First-principles data

Task: estimate the r2SCAN+rVV10 result for Cu₄RbSe₃ in P4/mmm.
Answer: optical transmission window width above the lowest-energy plasmon 0.37 eV, spectral width of the hyperbolic region 0.00 eV, chroma C* 4, L* 53, a* -3 and yellowness (b*) -1